Formula; Symmetry; Functional; Remark; Result
orthorhombic Al₄CoPr; Pmma, orthorhombic; PBE; -; "conventional cell volume 215.6 Å³; number of formula units Z 2"
trigonal SiSn; P3m1, trigonal; PET-OMat-S (machine-learned potential); -; "conventional cell volume 279.8 Å³; number of atoms in the cell 10"
monoclinic SnSi₃O₈; P2/m, monoclinic; r2SCAN; -; "conventional cell volume 105.5 Å³; number of atoms in the cell 12"
orthorhombic SnGeTi₂O₈; Pmmm, orthorhombic; rigid-ion Morse (force field); -; "conventional cell volume 126.7 Å³; number of formula units Z 1"
SrMg2O3; Immm; GAM; -; conventional cell volume (Z = 2) 152.8 Å³
HgI2Cl; P1; rVV10; -; "conventional cell volume 289.5 Å³; number of atoms in the cell 8"
rhombohedral Bi₃Ga; R-3m, rhombohedral; r2SCAN+rVV10; -; conventional cell volume (hexagonal axes, 12 atoms) 354.5 Å³
trigonal Cu₄Ag₅; P-3m1, trigonal; EAM (force field); -; "conventional cell volume 133.8 Å³; number of formula units Z 1; volume per atom 14.87 Å³"
La2AgIn3; P3m1; PBEsol; -; conventional cell volume (6 atoms) 159.8 Å³
orthorhombic ZnMg₃SeS₃; Amm2, orthorhombic; PBEsol; -; "conventional cell volume 283.0 Å³; number of formula units Z 2"
L10 IrTa; -; PBEsol+SOC; -; conventional cell volume (Z = 1) 31.29 Å³
cubic BiPbAu; F-43m, cubic; SCAN+rVV10; -; "conventional cell volume 331.9 Å³; number of atoms in the cell 12"
hexagonal MoV₃N₅; P6₃mc, hexagonal; r2SCAN; -; conventional cell volume (18 atoms) 158.4 Å³
triclinic Al₃CuBaN₄; P-1, triclinic; HSE06; -; conventional cell volume (36 atoms) 437.0 Å³
rhombohedral In₂Zn₂O₅; R3m, rhombohedral; HSE06; -; conventional cell volume (hexagonal axes, Z = 3) 348.6 Å³
cubic PdRuSc₂; Fm-3m, cubic; PET-MAD-S 1.6 (machine-learned potential); -; "conventional cell volume 268.6 Å³; number of formula units Z 4; volume per atom 16.78 Å³"
cubic Sn₂In₂O₇; Fd-3m, cubic; PBE+SOC; -; "conventional cell volume 1115 Å³; number of formula units Z 8"
orthorhombic IrLaB; Cmce, orthorhombic; r2SCAN; -; "conventional cell volume 458.2 Å³; number of formula units Z 8"
PaUTi; P-6m2; r2SCAN; -; "conventional cell volume 59.85 Å³; number of atoms in the cell 3"
ScInO3; R-3; PBE; -; conventional cell volume (hexagonal axes, 30 atoms) 376.2 Å³
SnGe4C; I-4m2; PBEsol; -; "conventional cell volume 245.5 Å³; number of atoms in the cell 12"
tetragonal AlNiRuTi; P4mm, tetragonal; PBE; -; conventional cell volume (4 atoms) 54.28 Å³
monoclinic GaHPo; Cm, monoclinic; r2SCAN+rVV10; -; "conventional cell volume 328.6 Å³; number of atoms in the cell 12"
trigonal AlCuNi; P3m1, trigonal; EAM (force field); doubtful: it relaxed to a cell whose proportions differ from the given one's by over 8%; "conventional cell volume 39.30 Å³; number of atoms in the cell 3; volume per atom 13.10 Å³"
rhombohedral BiInLiCs; R3m, rhombohedral; PBEsol; -; conventional cell volume (hexagonal axes, 12 atoms) 432.9 Å³
rhombohedral Al₂Ga₃NSb₄; R3m, rhombohedral; HISS; -; "conventional cell volume (hexagonal axes, Z = 3) 755.5 Å³; volume per atom 25.18 Å³"
monoclinic silane (SiH₄); C2/c, monoclinic; HSE06+D3; doubtful: two programs disagree under rev-vdW-DF2; "conventional cell volume 271.1 Å³; number of atoms in the cell 20"
tetragonal Si₂GeN₄; I-42d, tetragonal; PET-MAD-S 1.6 (machine-learned potential); -; conventional cell volume (28 atoms) 281.8 Å³
hexagonal InPt₃As; P-6m2, hexagonal; r2SCAN+rVV10; -; "conventional cell volume 88.85 Å³; number of formula units Z 1"
tetragonal MoWNbTa; P4₂22, tetragonal; PBEsol; -; "conventional cell volume 262.5 Å³; number of formula units Z 4; volume per atom 16.41 Å³"
cubic nickel (Ni); Im-3m, cubic; PBE; -; "conventional cell volume (2 atoms) 21.94 Å³; volume per atom 10.97 Å³"
CdMg5Sb4; P-42m; PBEsol; -; "conventional cell volume 290.3 Å³; number of atoms in the cell 10"